Computed values

Task: estimate the SevenNet-0 (machine-learned potential) result for GeSnO₄ [No. 47].
Answer: volume of the unit cell 134.9 Å³ and number of formula units Z 2

Task: estimate the DFT-r2SCAN result for Zn₂Ir₄NiMg [No. 31].
Answer: volume of the unit cell (16 atoms) 219.2 Å³ and volume per atom 13.70 Å³